Simulation summary

PBEsol+DMFT predicts that TiWN (space group P4/nmm) has an electronic heat capacity coefficient γ of 4.362 mJ/(mol K²).
PBEsol+DMFT gives Ni2Zn2Ge (10-10) (space group P-3m1) (3.4 Å film) an electronic heat capacity coefficient γ of 8.620 mJ/(mol K²).
PBEsol+DMFT predicts that Ti8V3CrIr4 (space group Pm-3m) has an electronic heat capacity coefficient γ of 84.74 mJ/(mol K²).
PBEsol+DMFT gives ZrNbZn (space group I4mm) an electronic heat capacity coefficient γ of 7.011 mJ/(mol K²).
PBEsol+DMFT gives ZrTiZn (space group P4/nmm) an electronic heat capacity coefficient γ of 8.883 mJ/(mol K²).
PBEsol+DMFT gives Ba3CaCo2Na2N2 (space group Fmmm) an electronic heat capacity coefficient γ of 22.23 mJ/(mol K²).
PBEsol+DMFT predicts that Ba2TiCuN (space group P4/mmm) has an electronic heat capacity coefficient γ of 22.505 mJ/(mol K²).
PBEsol+DMFT predicts that CoPt5 (space group P4/mmm) has an electronic heat capacity coefficient γ of 70.50 mJ/(mol K²).
PBEsol+DMFT gives BaSrAgCuO4 (space group Pmmm) (+1.2% shear strain between [100] and [001]) an electronic heat capacity coefficient γ of 2.216 mJ/(mol K²).
PBEsol+DMFT predicts that CoNi (space group P4/nmm) has an electronic heat capacity coefficient γ of 38.46 mJ/(mol K²).
PBEsol+DMFT predicts that CsFe2P2 (space group I4/mmm) (on the lattice of CsFe2As2) has an electronic heat capacity coefficient γ of 16.100 mJ/(mol K²).
PBEsol+DMFT gives Hf6CoIn2 (space group P-62m) an electronic heat capacity coefficient γ of 28.458 mJ/(mol K²).